First-principles data

RbZn2(BO3)Br2 (R32); DFT-r2SCAN; theoretical density: 3.42 g cm⁻³; E<sub>hull</sub> (compound itself excluded from the hull): -2 meV atom⁻¹; E<sub>coh</sub> per atom: 4.27 eV per atom
NbSeS (P6<sub>3</sub>mc); DFT-PBEsol; theoretical density: 5.71 g cm⁻³; DOS(E<sub>F</sub>): 0.91 per eV per atom
LiScIn<sub>2</sub> (P4/mmm); DFT-PBEsol; theoretical density: 5.86 g cm⁻³; DOS(E<sub>F</sub>): 0.52 per eV per atom
AcAgBi<sub>2</sub> (P4/nmm); r2SCAN+rVV10; theoretical density: 10.42 g cm⁻³; E<sub>coh</sub> per atom: 3.70 eV per atom; DOS(E<sub>F</sub>): 0.277 per eV per atom